Calculated properties

[DFT (r2SCAN)] tetragonal NbV₂Fe₃ (space group P4/mmm): Nb local moment = -0.24 Bohr magnetons, V local moment = -1.33 Bohr magnetons
[r²SCANh] lithium niobate-type MgGeO₃: net magnetization = 0.00 μB per atom